At the r2SCAN with HSE06 band edges level, Ce_Li in beta-lithium nitridoborate (reduced coordinates (0.25, 0.52, 0.5), position 4e) (remark: further charges may be stable) shows an E(3+/2+) - E_VBM of 0.63 eV, an E_CBM - E(3+/2+) of 4.07 eV, an E(2+/1+) - E_VBM of 3.17 eV, an E_CBM - E(2+/1+) of 1.53 eV, an E(1+/0) - E_VBM of 3.48 eV and an E_CBM - E(1+/0) of 1.23 eV.
At the DFT-r2SCAN level, Ta on Hf's site next to Y on Hf's site in HfZrO4 (Pc) (an ordered alloy) (remark: some electrons of Ta_Hf–Y_Hf(-4) may be the host's own) shows an E(1−/4−) - E_VBM of 4.42 eV.
According to DFT-HSE06, V_S in BiInS3 (Pnma) (4c site (0.5, 0.25, 0.12)) (remark: further charges may be stable) has an E(2+/0) - E_VBM of 1.90 eV and an E_CBM - E(2+/0) of 0.27 eV.
At the r2SCAN+rVV10 with HSE06 band edges level, Ac on Bi's site in AcBi3S6 (P21/m) (site 2e at 0.81 0.25 0.52) (remark: further charges may be stable) shows an E(2+/0) - E_VBM of 0.03 eV and an E_CBM - E(2+/0) of 2.01 eV.
According to DFT-HSE06, Mg_Si in clinoenstatite (magnesium metasilicate) (P21/c) (reduced coordinates (0.05, 0.16, 0.82), position 4e) has an E(1−/2−) - E_VBM of 2.90 eV and an E_CBM - E(1−/2−) of 3.83 eV.
According to r2SCAN with HSE06 band edges, Sc_i in yttrium orthoscandate (YScO3) (Ibca) has an E(3+/2+) - E_VBM of 4.01 eV, an E_CBM - E(3+/2+) of 1.61 eV, an E(2+/1+) - E_VBM of 4.51 eV, an E_CBM - E(2+/1+) of 1.11 eV and an E(1+/0) - E_VBM of 4.58 eV.
At the DFT-HSE06 level, the Mg_Hf–Mg_Hf center in monoclinic hafnium dioxide (P21/c) (remark: the host may rearrange around Mg_Hf–Mg_Hf(+1); a lower state of Mg_Hf–Mg_Hf(+1) may be missing; the host may rearrange around Mg_Hf–Mg_Hf(0)) shows an E(1+/0) - E_VBM of 0.53 eV and an E_CBM - E(1+/0) of 5.16 eV.
At the DFT-HSE06 level, W_Al in a-LaAlO (atomic ratio La:Al:O = 20:20:60) (site-to-site average) (remark: this method failed its lab check; a learned potential made the glass) shows an E(0/1−) - E_VBM of 4.18 eV, an E_CBM - E(0/1−) of 1.09 eV, an E(2+/0) - E_VBM of 3.38 eV and an E_CBM - E(2+/0) of 1.89 eV.
At the DFT-HSE06 level, interstitial N in MgGeN2 (I-42d) shows an E(2+/1+) - E_VBM of 0.73 eV, an E_CBM - E(2+/1+) of 3.22 eV, an E(1+/0) - E_VBM of 1.67 eV, an E_CBM - E(1+/0) of 2.29 eV, an E(0/1−) - E_VBM of 2.76 eV and an E_CBM - E(0/1−) of 1.20 eV.
At the r2SCAN with HSE06 band edges level, V_O in Ba2Sn3O8 (C2/m) (Wyckoff 8j, x = 0.09, y = 0.22, z = 0.89) (remark: further charges may be stable) shows an E(2+/0) - E_VBM of 2.35 eV and an E_CBM - E(2+/0) of 1.52 eV.
According to DFT-r2SCAN, the C_i–Zn_Si center in diamond cubic elemental silicon (remark: Zn_Si–C_i(+1) can rearrange into a lower defect; Zn_Si–C_i(+1) has rearranged away from the named sites; the host may rearrange around Zn_Si–C_i(+1); Zn_Si–C_i(0) can rearrange into a lower defect; Zn_Si–C_i(0) has rearranged away from the named sites; the host may rearrange around Zn_Si–C_i(0); Zn_Si–C_i can rearrange into a lower defect) has an E(1+/0) - E_VBM of -0.83 eV.
At the r2SCAN with HSE06 band edges level, H_i in yttrium oxide fluoride (YOF) (Pnma) shows an E(1+/1−) - E_VBM of 3.70 eV and an E_CBM - E(1+/1−) of 2.96 eV.
According to DD-RSH-CAM, As vacancy in YZnAsO (P4/nmm) (remark: further charges may be stable) has an E(1+/1−) - E_VBM of 1.34 eV, an E_CBM - E(1+/1−) of 0.51 eV, an E(1−/2−) - E_VBM of 1.57 eV, an E_CBM - E(1−/2−) of 0.29 eV, an E(2−/3−) - E_VBM of 1.67 eV and an E_CBM - E(2−/3−) of 0.19 eV.
At the r2SCAN with HSE06 band edges level, Ni_Ca in cubic antiperovskite Ca3SnO (remark: further charges may be stable) shows an E(1−/2−) - E_VBM of 0.02 eV and an E_CBM - E(1−/2−) of 0.35 eV.
According to DFT-HSE06, Cr_Cd in Cd2Si2AsP3 (C2) has an E(1+/0) - E_VBM of 0.07 eV, an E_CBM - E(1+/0) of 1.84 eV, an E(0/1−) - E_VBM of 1.52 eV and an E_CBM - E(0/1−) of 0.39 eV.
At the DFT-HSE06 level, Te_Cd in Cd4TeSe3 (R3m) (Wyckoff site 3a, x = 0, y = 0, z = 0.49) (remark: further charges may be stable) shows an E(1+/0) - E_VBM of 0.12 eV and an E_CBM - E(1+/0) of 0.79 eV.
According to DFT-HSE06, V_N in GaAl2N3 (Cc) (Wyckoff site 4a, x = 0.37, y = 0.41, z = 0.12) has an E(0/1−) - E_VBM of 4.01 eV and an E_CBM - E(0/1−) of 0.55 eV.
According to DD-RSH-CAM, V_Zn in ZnGa2GeN4 (I-42m) has an E(1−/2−) - E_VBM of 2.02 eV and an E_CBM - E(1−/2−) of 1.41 eV.
At the r2SCAN with HSE06 band edges level, V_Ca in novgorodovaite (Ca2(C2O4)Cl2·2H2O) (remark: further charges may be stable) shows an E(0/2−) - E_VBM of 2.84 eV and an E_CBM - E(0/2−) of 2.41 eV.
At the DFT-HSE06 level, H_i in Cd4Se3S (Pmn21) shows an E(1+/0) - E_VBM of 1.70 eV and an E_CBM - E(1+/0) of 0.02 eV.
According to DD-RSH-CAM, H_i in YSc2N3 (P-3m1) has an E(1+/0) - E_VBM of 0.92 eV and an E_CBM - E(1+/0) of 0.00 eV.
At the DFT-HSE06 level, Si_B in neodymium metaborate (NdB3O6) (C2/c) (Wyckoff site 8f, x = 0.23, y = 0.43, z = 0.08) (remark: 4f levels left out) shows an E(1+/1−) - E_VBM of 4.72 eV and an E_CBM - E(1+/1−) of 2.66 eV.
At the PBE0 level, the V_O–V_Ge center in rutile germanium oxide (P42/mnm) (remark: v_Ge–v_O can rearrange into a lower defect) shows an E(1−/2−) - E_VBM of 1.95 eV.
According to r2SCAN with HSE06 band edges, C on O's site in Li3NbO4 (P2/c) (site 4g at 0.27 0.39 0.5) (remark: further charges may be stable) has an E(4+/2−) - E_VBM of 3.04 eV and an E_CBM - E(4+/2−) of 2.44 eV.